First-principles data

Task: estimate the DFT-r2SCAN result for Ta4Nb3 (R-3m, No. 166).
Answer: energy above the convex hull 11 meV atom⁻¹, cohesive energy per atom 7.30 eV atom⁻¹, DOS at the Fermi level 1.24 per eV per atom, γ_bare 20.51 mJ/(mol K²), D_calc 13.17 g/cm³ and E_form (SOC) 0.002 eV atom⁻¹

Q: What does DFT-r2SCAN give for Pd4Ag (R-3m, No. 166)?
A: The energy above the convex hull is 14 meV atom⁻¹, the cohesive energy per atom is 3.87 eV atom⁻¹, the DOS at the Fermi level is 1.16 per eV per atom, the γ_bare is 13.70 mJ/(mol K²) and the D_calc is 11.54 g/cm³.

Q: What does DFT-r2SCAN give for BaIr2In9 (P6/mmm)?
A: The energy above the convex hull is 0.0 meV atom⁻¹, the cohesive energy per atom is 3.55 eV atom⁻¹, the DOS at the Fermi level is 0.16 per eV per atom, the γ_bare is 4.4 mJ/(mol K²), the D_calc is 8.65 g/cm³ and the E_form (SOC) is -0.392 eV atom⁻¹.

Q: What does DFT-r2SCAN give for Cu2Ag3Au3 (Immm, No. 71)?
A: The energy above the convex hull is 27 meV atom⁻¹, the cohesive energy per atom is 3.37 eV atom⁻¹, the DOS at the Fermi level is 0.27 per eV per atom, the γ_bare is 5.04 mJ/(mol K²), the D_calc is 13.58 g/cm³ and the E_form (SOC) is -0.038 eV atom⁻¹.